According to hybrid DFT (HSE06), AgBSe2 [P-1, no. 2] has a calculated monolayer band gap of 2.39 eV.
At the hybrid DFT (HSE06) level, AgP2ScSe6 [P-31c, no. 163] shows a calculated monolayer band gap of 2.57 eV.
At the hybrid DFT (HSE06) level, MoNbTe4 [Pm, no. 6] shows a calculated monolayer band gap of 0.50 eV.
At the hybrid DFT (HSE06) level, O19Ta6Te2 [P6_3/m, no. 176] shows a calculated monolayer band gap of 4.66 eV.
According to r²SCAN+rVV10, BaIrSr2 [Cm, no. 8] has a calculated monolayer band gap of 0.00 eV.
According to hybrid DFT (HSE06), Ni3PdSe8 [C2/m] has a calculated monolayer band gap of 0.59 eV.
At the hybrid DFT (HSE06) level, HfS6Te2 [C2/m, no. 12] shows a calculated monolayer band gap of 1.51 eV.
At the hybrid DFT (HSE06) level, BrClHPu [R3m, no. 160] shows a calculated monolayer band gap of 3.24 eV.
According to hybrid DFT (HSE06), NiSbTe3 [C2/m, no. 12] has a calculated monolayer band gap of 0.25 eV.
At the hybrid DFT (HSE06) level, GeP2 [Pbam, no. 55] shows a calculated monolayer band gap of 2.06 eV.
According to r²SCAN+rVV10, InSeSn [P-3m1, no. 164] has a calculated monolayer band gap of 0.00 eV.
At the hybrid DFT (HSE06) level, Br6LaY [C2/m, no. 12] shows a calculated monolayer band gap of 4.74 eV.
At the hybrid DFT (HSE06) level, PuRbSe3Tl [P2_1/m, no. 11] shows a calculated monolayer band gap of 1.28 eV.
According to hybrid DFT (HSE06), MoNbS4 [Cmm2, no. 35] has a calculated monolayer band gap of 0.72 eV.
According to r²SCAN+rVV10, GeP [P-3m1] has a calculated monolayer band gap of 1.02 eV and a calculated smallest direct gap of the isolated layer of 1.28 eV.